DFT results

Ti2NP (space group P63/mmc) | DFT (LDA) | unit cell volume: 92.57 Å³ | number of formula units Z: 2
Mg6S5Se (space group P3m1) | PBE+D3(BJ) | unit cell volume (Z = 1): 273.6 Å³ | volume per atom: 22.80 Å³
Cs2MgF4 (space group I4/mmm) | r²SCAN+rVV10 | unit cell volume: 250.9 Å³ | number of formula units Z: 2
Ba2UNiO6 (space group Fm-3m) | DFT-HSE06 | unit cell volume: 578.1 Å³ | number of formula units Z: 4 | volume per atom: 14.45 Å³
Ag2HgSiS2Se2 (space group C2) | rev-vdW-DF2 | unit cell volume (Z = 2): 385.4 Å³
Na3AgIn2 (space group Fd-3m) | DFT-r2SCAN | unit cell volume (Z = 16): 2547 Å³
Si3CSn2 (space group Imm2) | DFT-PBEsol | unit cell volume: 241.3 Å³ | number of formula units Z: 2 | volume per atom: 20.10 Å³
BaCuAgSnS3Se (space group P1) | PET-MAD-S 1.6 (machine-learned potential) | unit cell volume: 203.4 Å³ | number of formula units Z: 1
Mn6AuGaC2 (space group P4/mmm) | DFT-PBE | unit cell volume (10 atoms): 119.0 Å³ | volume per atom: 11.90 Å³
Bi5Nb3O15 (space group Pnc2) | r²SCAN+rVV10 | unit cell volume (46 atoms): 646.8 Å³ | volume per atom: 14.06 Å³
vacancy-ordered double perovskite cesium hexaiodotellurate(IV) | DFT-r2SCAN | unit cell volume: 1684 Å³ | number of atoms in the cell: 36
LuTaO4 (space group P21) | DFT-HSE06 | unit cell volume (Z = 2): 139.2 Å³
hafnium disilicide (HfSi2) (space group P6222) | DFT-r2SCAN | unit cell volume: 144.1 Å³ | number of formula units Z: 3
LaIr2In2 (space group I4/mmm) | MACE-MPA-0 (machine-learned potential) | unit cell volume (Z = 2): 230.2 Å³
In2RuAlO6 (space group R-3) | MACE-MPA-0 (machine-learned potential) | unit cell volume (hexagonal axes): 335.2 Å³ | number of formula units Z: 3
Na2InPS4 (space group I-42m) | DFT (LDA) | unit cell volume: 364.4 Å³ | number of formula units Z: 2